First-principles data

CaZr3Rh4 [R-3m, No. 166] by DFT (r2SCAN) → L* 72, CIELAB a* 3, color parameter b* 6, C*_ab 6
HfNiRhPd [Pmmm] by DFT (r2SCAN) → volume magnetization μ_0M 0.12 T, spin polarization ratio at the Fermi level -68 %
Y3Ru4Ge13 [Pm-3n] by DFT (r2SCAN) → G-modulus 62.5 GPa, E-modulus 160 GPa, Poisson ratio (ν) 0.28, crystal density 7.37 g cm⁻³, K 120 GPa, universal anisotropic index 0.04
Ti2NbIr [P42/mmc] by DFT (r2SCAN) → theoretical energy gap including spin-orbit interaction 0.00 eV
Na2Li2SnO4 [C2/m, No. 12] by SevenNet-l3i5+D3(BJ) (machine-learned potential) → lowest Γ-point phonon frequency excluding acoustic modes (imaginary reported as negative) 148.6 cm-1
Ti–O glass (33.3 at.% Ti and 66.7 at.% O), substitutional Mn on the Ti site, mean over sites by hybrid DFT (HSE06) (remark: this method failed its lab check; a learned potential made the glass; only 1 of 6 sites gave a value) → U_eff = E(q+1) + E(q−1) − 2E(q) at q = 0 -0.20 eV
(100) InAl2NP2 surface [I-4m2, No. 119], 3.7 Å film by DFT (r2SCAN) → theoretical direct band gap 1.273 eV
MnSc2S4 [C2/m] by DFT (r2SCAN) → theoretical energy gap 1.31 eV
GaAl3P2As2 [Amm2, No. 38], at 2 GPa by PET-OMat-S (machine-learned potential) → V/N 21.6 Å^3/atom
Ag5Pd5Sn2 [Pmm2, No. 25], Pmm2 order with 58% unlike pairs by DFT (r2SCAN) → crystal density 10.75 g cm⁻³, mean distance to the closest neighbouring atom 2.795 Å, cell length a 4.124 Å, b-axis lattice constant 4.134 Å, length of lattice vector c 11.86 Å
Sn4Si9C [Cm, No. 8] by DFT (r2SCAN) → ΔE_f 0.25 eV atom⁻¹
CsLiCu2I4 [I222] by hybrid DFT (HSE06) → theoretical energy gap 3.84 eV
FrCo5Se8 [C2/m, No. 12] by DFT (r2SCAN) → electric field gradient V_zz at Fr 17.3 ×10²¹ V/m², EFG asymmetry parameter η at the Fr site 0.86
Fe3Co4Rh [P4/mmm, No. 123] by DFT (r2SCAN) → real part of the relative permittivity at 633 nm -3.8, optical dielectric constant (imaginary part, 633 nm) 23
Ta2AuZn [Cmm2, No. 35] by DFT (r2SCAN) → interband ε_2 at 3 eV 13, interband ε_2 at 5 eV 12
Ni3Cu7 [C2/m, No. 12] by DFT (r2SCAN) → C44 106 GPa, C55 43.1 GPa, C66 97.0 GPa, C15 26.4 GPa, C25 6.1 GPa, C35 -29.8 GPa